compound	symmetry	case	functional	remark	result
Nb4PdIn	#65	-	r2SCAN meta-GGA	-	bulk modulus 164 GPa
K2Ga2O2TeS	#25	periodic 2/2 multilayer	LAK	doubtful: it includes the strain energy of another functional's geometry	energy of formation -1.28 eV per atom
SrIn2GeSi	#156	-	r2SCAN meta-GGA	-	field gradient Vzz (Sr) 0.81 ×10²¹ V/m²; field gradient's asymmetry (Sr) 0.00; quadrupole coupling size (Sr) 6.00 MHz; highest NQR line (Sr) 0.999 MHz; field gradient Vzz (Ge) -0.53 ×10²¹ V/m²; field gradient's asymmetry (Ge) 0.00
Ni2AuGa	#123	-	SevenNet-0 (machine-learned potential)	without LO-TO splitting	top optical phonon 211 cm⁻¹